First-principles data

Calculations on Sr2IrCo (R3m) with SevenNet-l3i5 (machine-learned potential) yield a volume of the unit cell (hexagonal axes, 12 atoms) of 385.2 Å³ and a volume per atom of 32.10 Å³. With r2SCAN+rVV10, we obtain for EuYBi (I4/mmm) a volume of the conventional unit cell (12 atoms) of 391.9 Å³. With GGA-PBEsol, we obtain for RhNi2Mg3 (P4/mmm) a unit-cell volume (6 atoms) of 83.87 Å³. Calculations on Ge3Sb2Se3Te3 (Cm) with r²SCAN yield a cell volume of 641.1 Å³ and a number of formula units Z of 2. With GGA-PBEsol, we obtain for Cu3N (copper(I) nitride) (P6_322) a conventional cell volume of 85.00 Å³ and a number of formula units Z of 2. With GGA-PBEsol, we obtain for Ag2B (P63/mmc) a cell volume (Z = 2) of 82.37 Å³. Calculations on Cd4Te2SeS (P-42m) with GGA-PBEsol yield a volume of the unit cell of 239.1 Å³, a number of atoms in the cell of 8 and a volume per atom of 29.89 Å³. Calculations on TiTaNbIr9 (P4mm) with r²SCAN yield a conventional cell volume (Z = 1) of 176.5 Å³.